First-principles data

compound; space group; system; method; remark; result
orthorhombic Ga2AlN3; C2221, No. 20; -; PBEsol; -; volume per atom 11.1 Å³ per atom
monoclinic vanadium fluorophosphate (V(PO4)F); C2/c, No. 15; -; GW (G0W0 from r2SCAN); -; theoretical VBM–CBM gap 2.22 eV
BaLaGa2Ge2; P-3m1; -; r2SCAN+D3(BJ); doubtful: it includes the strain energy of another functional's geometry; enthalpy of formation -0.76 eV per atom
monoclinic La2Ti2SiO9; C2/m, No. 12; -; r²SCAN; -; "main component Vzz of the EFG tensor at Si -2.78 ×10²¹ V/m²; η of the EFG at Si 0.16"
hexagonal Cs2LiBi; P63/mmc, No. 194; temperature: 300; r2SCAN+rVV10; -; "r2SCAN-BTE phonon thermal conductivity at 300 K, maximised over all directions 0.69 W m⁻¹ K⁻¹; direction-averaged phonon thermal conductivity of the isotopically pure crystal at 300 K from the Boltzmann transport equation with r2SCAN 0.50 W m⁻¹ K⁻¹; four-phonon scattering fraction for heat-carrying modes at 300 K from the Boltzmann transport equation with r2SCAN 20.5 %; κ-weighted median phonon MFP (r2SCAN, BTE, 300 K) 3.6 nm; κL along a at 300 K (BTE, r2SCAN) 0.40 W m⁻¹ K⁻¹; r2SCAN lattice thermal conductivity κL in the b direction at 300 K from the phonon Boltzmann equation 0.40 W m⁻¹ K⁻¹"
monoclinic CdZnSe2; Cm, No. 8; Al_Zn defect, 2a position with (x, y, z) = (0.49, 0, 0.48); HSE06; -; "(0/+) charge transition level above the VBM 1.83 eV; (0/+) charge transition level below the CBM 0.02 eV"
monolayer α-In2Se3 (octahedral In down) on WSi2(110); -; -; r2SCAN+rVV10; the sheet didn't stay whole; "unrelaxed separation energy per unit area 1.33 J/m^2; interlayer distance 2.47 Å; contact work function 4.29 eV"
tetragonal YMgPd5As2; P4/mmm, No. 123; -; r²SCAN; -; "perceptual lightness L* 81; CIELAB a* (+ red, − green) 1; yellowness (b*) 7; chroma C* 7"